Simulation summary

## BP(100) grown on cubic GaN(100), lattice match 2
r²SCAN+rVV10 results
shortest distance across: 1.65 Å

## Al(100) grown on orthorhombic SrZrO₃(010)
r²SCAN+rVV10 results
shortest distance across: 1.84 Å
interface dipole: 1.82 eV

## ZrW₂(110) grown on CrSi₂(10-10)
r²SCAN+rVV10 results
shortest distance across: 2.43 Å

## LaS(100) grown on cubic CdS(100)
r²SCAN+rVV10 results
shortest distance across: 2.77 Å
interface dipole: -4.51 eV

## Th(110) grown on MgSiN₂(010)
r²SCAN+rVV10 results
shortest distance across: 2.19 Å
interface dipole: -0.23 eV

## NbP(001) grown on Zn₃Mo₂O₉(001)
r²SCAN+rVV10 results
shortest distance across: 1.97 Å

## MnPt(110) grown on RbDyS₂(0001)
r²SCAN+rVV10 results
shortest distance across: 3.78 Å
interface dipole: 2.78 eV

## Al(111) grown on Mg₂V₂O₇(010)
r²SCAN+rVV10 results
shortest distance across: 1.82 Å
interface dipole: -0.788 eV

## RuO₂(110) grown on CuPN₂(101)
r²SCAN+rVV10 results
shortest distance across: 1.41 Å
interface dipole: 0.449 eV

## TaIr₃(100) grown on Ag₂O₃(010)
r²SCAN+rVV10 results
shortest distance across: 1.81 Å
interface dipole: -1.03 eV

## Fm-3m Cu(111) on Fm-3m Li3Sb(111)
r²SCAN+rVV10 results
shortest distance across: 2.32 Å
interface dipole: 2.34 eV

## Er(10-10) grown on MgIn₂S₄(100)
r²SCAN+rVV10 results
shortest distance across: 2.65 Å
interface dipole: -1.36 eV

## ZnSnF₆(01-12) grown on BiAlO₃(11-20)
r²SCAN+rVV10 results
shortest distance across: 1.79 Å

## ZnAl₂S₄(100) grown on CsCuO(100)
r²SCAN+rVV10 results
shortest distance across: 1.75 Å

## Cmcm NiB(010) on P42/mnm GeO2(100)
r²SCAN+rVV10 results
shortest distance across: 1.38 Å
interface dipole: -0.600 eV

## CuMnAs(001) grown on NiO(100)
r²SCAN+rVV10 results
shortest distance across: 2.02 Å
interface dipole: 0.818 eV

## Ag(111) grown on GaSb(111)B, lattice match 2
r²SCAN+rVV10 results
shortest distance across: 2.60 Å
interface dipole: 0.116 eV

## LaRh₂(100) grown on Cu₂ZnSnS₄(100)
r²SCAN+rVV10 results
shortest distance across: 2.33 Å
interface dipole: -2.19 eV

## B₄C(010) grown on Nd₂O₂S(01-11)
r²SCAN+rVV10 results
shortest distance across: 1.36 Å

## Nb₃B₂(100) grown on LaCuO₂(01-12)
r²SCAN+rVV10 results
shortest distance across: 2.14 Å
interface dipole: 1.49 eV

## GaAs(100) grown on ZnSe(100), lattice match 2
r²SCAN+rVV10 results
shortest distance across: 2.39 Å

## PtCoO₂(0001) grown on Lu₂Sn₂O₇(110)
r²SCAN+rVV10 results
shortest distance across: 2.01 Å
interface dipole: 1.01 eV

## Bi₄Ge₃O₁₂(100) grown on BP(100)
r²SCAN+rVV10 results
shortest distance across: 1.33 Å

## TbZn(110) grown on Y₃TaO₇(010), lattice match 3
r²SCAN+rVV10 results
shortest distance across: 2.16 Å
interface dipole: 1.04 eV